First-principles data

La2CuAg2 (space group Amm2); DFT (r2SCAN); color coordinate L* 80; color coordinate a* 1; b* coordinate in CIELAB colour space 15; C* 16